Computed values

Ni₃PdSi₄ in P2₁/m was studied in r2SCAN, where its percent change in lattice parameter a per 1% change in volume equals 0.30, its Δb/b (%) per 1% ΔV/V equals 0.33 and its linear strain along c (%) per 1% increase in volume equals 0.38.

Within HSE06, CeP₅ in P2₁/m is found to have a computed minimum direct band gap of 0.66 eV.

NbTa₃W₂ in P4/mmm was studied in r2SCAN, where its heat of formation equals -0.06 eV/atom.

Within r2SCAN+U, BiMnO₄Pb in Pc is found to have a ρ_calc of 7.90 g/cm³ and a ΔE vs. competing phases of 14 meV atom⁻¹.

Be₂F₆Mn in C2/c was studied in r2SCAN+U, where its E_VBM − E_VBM(opposite spin) equals 2.77 eV and its E_CBM(opposite spin) − E_CBM equals 0.67 eV.

Within r2SCAN + spin-orbit coupling, AlCs₆K₃Sb₄ in P6₃/mmc is found to have a r2SCAN-calculated gap including spin-orbit effects of 1.15 eV.

Within HSE06, CeFeGe₂ in Cmcm is found to have a volume of 17.6 Å3/atom.

Within r2SCAN+U, ZnV3O7 in P-1 is found to have a root-mean-square displacement of zinc atoms along a at 298 K of 0.100 angstrom, an RMS atomic displacement (Zn, b axis, 298 K) of 0.093 angstrom, a root mean square atomic displacement (Zn, ∥ c, 298 K) of 0.092 angstrom, a root-mean-square displacement of vanadium atoms along a at 298 K of 0.105 angstrom, an RMS atomic displacement (V, b axis, 298 K) of 0.102 angstrom and a root mean square atomic displacement (V, ∥ c, 298 K) of 0.101 angstrom.